First-principles data

We ran SevenNet-l3i5 (machine-learned potential) on the (111) surface of DyAl3 [Pm-3m] (9.7 Å film) and found that its surface energy γ is 0.9 J m⁻².

We ran r2SCAN+rVV10 on the (170) surface of orthorhombic Sr3Pd3Sn [Cmcm] and found that its surface energy γ is 0.9 J m⁻².

When the (101) surface of tetragonal RuRh4Al5 [P4/mmm] (thickness t = 8.7 Å) is calculated with DFT-r2SCAN, the surface energy γ is 2.9 J m⁻².

We ran DFT-r2SCAN on the (01-11) surface of Cs3InV2O8 [P-3m1] and found that its surface energy γ is 0.4 J m⁻².

When the (10-1) surface of Sr2YOsO6 [P21/c] (ending in O over O and O) is calculated with DFT-r2SCAN, the surface energy γ is 1.4 J m⁻².

We ran DFT-r2SCAN on the (01-15) surface of rhombohedral ZrTi3C2 [R-3m] and found that its surface energy γ is 2.4 J m⁻².

When the (10-10) surface of HP-Bi2O3 [P31c] is calculated with r2SCAN+rVV10, the surface energy γ is 0.6 J m⁻².

We ran DFT-r2SCAN on the (001) surface of monoclinic Y2Ru2Si2C [C2/m] (terminated by Si over Ru) and found that its surface energy γ is 2.0 J m⁻².

We ran DFT-r2SCAN on the (112) surface of MgAlBO4 [Pnma] and found that its surface energy γ is 1.6 J m⁻².

We ran DFT-r2SCAN on the (001) surface of Zr2N [I41/amd] (7.1 Å film) and found that its surface energy γ is 1.8 J m⁻².

We ran DFT-r2SCAN on the (1-10) surface of triclinic Nb3V7O20 [P1] and found that its surface energy γ is 0.8 J m⁻².

When the (111) surface of orthorhombic La2SiSb [Cmcm] is calculated with DFT-r2SCAN (remark: perhaps lowered by a distortion), the surface energy γ is 0.6 J m⁻².

We ran DFT-r2SCAN on the (11-20) surface of rhombohedral BaAl2H8 [R-3m] and found that its surface energy γ is 0.2 J m⁻².

We ran DFT-r2SCAN on the (100) surface of monoclinic GeO2 [P2_1/c] and found that its surface energy γ is 1.5 J m⁻².

We ran r2SCAN+rVV10 on the (010) surface of Zn3Te2Se [Cc] (ending in Zn2TeSe over Zn) and found that its surface energy γ is 0.5 J m⁻².

When the (112) surface of tetragonal In2AsP [P-4m2] is calculated with DFT-r2SCAN, the surface energy γ is 0.6 J m⁻².

When the (01-15) surface of rhombohedral Mn2Fe2Co [R-3m] is calculated with DFT-r2SCAN, the surface energy γ is 2.0 J m⁻².

When the (011) surface of Ho2TeSe2 [Immm] is calculated with r2SCAN+rVV10, the surface energy γ is 0.5 J m⁻².

When the (103) surface of tetragonal MgBeSi2P4 [I-4] is calculated with DFT-r2SCAN (remark: may be polar), the surface energy γ is 1.1 J m⁻².

We ran DFT-r2SCAN on the (10-2) surface of monoclinic BaLaBiZnO6 [Pc] and found that its surface energy γ is 1.1 J m⁻².

We ran r2SCAN-L on the (100) surface of BaPd2P4 [I4/mmm] (10.2 Å film) and found that its surface energy γ is 0.5 J m⁻².

When the (11-22) surface of hexagonal Sc2VFe3 [P6_3/mmc] is calculated with DFT-r2SCAN, the surface energy γ is 2.0 J m⁻².

We ran r2SCAN+rVV10 on the (10-12) surface of hexagonal Mg(OH)Cl [P6_3mc] (remark: may be polar) and found that its surface energy γ is 0.7 J m⁻².

When the (100) surface of Fe3Pt4Ni2 [C2/m] (7.8 Å film) is calculated with EAM (force field), the surface energy γ is 2.6 J m⁻².